Formula  Symmetry  System  Method  Remark  Result
KYCu2Sb2  P-3m1  -  r²SCAN+rVV10  -  calculated band gap Eg 0.00 eV
a-La-Hf-O-N (cation ratio La:Hf = 58:42, N/(N+O) = 0.3)  -  -  r²SCAN+rVV10  a learned potential made the glass; this method failed its lab check; its conductivities tend to be low  κAF at 600 K 0.813 W m-1 K-1
NiAs-type CuSn  P6_3/mmc  -  PBEsol + spin-orbit coupling  -  plasma frequency 8.1 eV; rms Fermi velocity √⟨v_F²⟩ 1.20 ×10⁶ m/s; logarithmic average phonon frequency ω_log 11 meV; coupling-weighted RMS phonon energy 14 meV; product λ⟨ω²⟩ of electron-phonon coupling strength and mean-square phonon energy 60 meV²; phonon energy at which the cumulative electron-phonon coupling λ(ω) reaches half its total 12 meV
Rb3NdV2O8  P-3m1  -  r²SCAN  -  mh (∥ ab) 4.8 m0; hole effective mass along the c axis 4.6 m0
MoRh2Pt  Amm2  -  r²SCAN  -  mean atomic volume 14.4 Å3/atom
C6H4CsNO3  P2_1/c  Vac(Cs)  r²SCAN+rVV10 with HSE06 band edges  further charges may be stable  no. of unpaired electrons for defect charge 0 1; no. of unpaired electrons for defect charge -1 0.00
MoTeSe/PtTeS bilayer  -  -  r²SCAN+rVV10  -  areal binding energy 16.7 meV/Å^2; separation between the two sheets 3.33 Å; interlayer dipole step -0.225 eV
CsAg2P2Se6  P-1  -  r²SCAN+rVV10  -  ωp 1.50 eV; rms Fermi velocity ⟨v_F²⟩^(1/2) 2.09 ×10⁵ m/s; resistivity–mean free path product (ρλ) 49.1 ×10⁻¹⁶ Ω m²; ħω_p,min 0.65 eV; maximum plasma frequency 2.14 eV; product of resistivity and electron mean free path along the most favourable axis 26.3 ×10⁻¹⁶ Ω m²
La2Cu2In  P4/mbm  -  r²SCAN  -  average Bader volume per La atom 23.7 Å3; average Bader volume per Cu atom 21.3 Å3; average Bader volume per In atom 31.4 Å3
Y2Mn2Cm2O5Te2F2  C2  -  r²SCAN  -  largest altermagnetic splitting between spin-up and spin-down bands 0.31 eV; avg. altermagnetic splitting ΔE_avg 0.065 eV; altermagnetic (AM) stabilisation energy ΔE = min(E_non-AM) − min(EAM) 2.1 meV per magnetic atom
MnAl2Te4  I-4  T = 300 K  r²SCAN+rVV10  -  single-grain lattice thermal conductivity κl (a axis, 100 nm grain) 2.4 W m-1 K-1; b-axis lattice thermal conductivity of a single 100 nm grain 2.4 W m-1 K-1; lattice contribution to the thermal conductivity along c within one grain of size 100 nm 3.0 W m-1 K-1
Sc6In2CN  Fm-3m  -  r²SCAN  metallic, and in good metals electrons carry most of the heat  bulk/shear modulus ratio 1.21; P-wave velocity VP 6.89 km/s; vt 4.32 km/s; mean sound speed 4.76 km/s; θD 538 K; theoretical minimum κL 1.2 W m-1 K-1
CrMo2Se2S4  R3m  T = 600 K  r²SCAN+rVV10  -  frequency at 50% cumulative lattice thermal conductivity 99 cm^-1; frequency at 90% cumulative lattice thermal conductivity 167 cm^-1
Co2NbSn  Fm-3m  -  r²SCAN  -  imaginary part of the interband dielectric function at 0.5 eV 15; imaginary part of the interband dielectric function at 0.75 eV 10; imaginary part of the interband dielectric function at 1 eV 7.8; imaginary part of the interband dielectric function at 1.25 eV 6.3; imaginary part of the interband dielectric function at 1.5 eV 6.1; imaginary part of the interband dielectric function at 2 eV 25
Ta3W2Ru  P4/mmm  -  r²SCAN  -  density of states at the Fermi level with spin-orbit coupling 0.45 per eV per atom; cohesive energy with SOC 7.57 eV/atom
CaLaRh2  Fm-3m  -  r²SCAN  -  enthalpy of formation -0.52 eV/atom
Cs4SrSn3Te9  R3  -  r²SCAN+rVV10  -  mean atomic volume 42.3 Å3/atom
HfRu4Ge3  Pmmm  -  HSE06  -  electronic DOS in a window of about ±0.2 eV centered on the Fermi energy 0.128 states/eV per atom
ScIn2AlN4  Amm2  -  LDA  -  calculated min. direct gap 1.320 eV
SrCa5O6  C2/m  (131) slab, SrCa5O6 termination above SrCa5O6  r²SCAN  -  filled surface-state level above Ev 0.14 eV; energy separation of unfilled surface states below the conduction-band bottom 0.60 eV; isotropic part of the surface stress tensor (positive for tension) 2.0 N/m
V2GeO6  C2/m  ferromagnetic  WC  doubtful: the average over energy may be far from the value at the Fermi level itself, and can even change the other way  electronic DOS in a window of about ±0.4 eV centered on the Fermi energy 0.528 states/eV per atom
BiMnRhSe4  P21/m  -  r²SCAN+rVV10  -  enthalpy of formation -0.49 eV/atom
BaAg2TiS4  I222  -  HSE06 + spin-orbit coupling  -  electrical conductivity per relaxation time σ/τ of the undoped material at 900 K 0.0028 ×10¹⁸ per Ω m s
SrCaSi  Pnma  (001) slab  r²SCAN  on (001), next to Ca, Si and Sr  adsorption energy ΔE_ads of H2 dissociated into neighboring fragments, calculated with r2SCAN -1.16 eV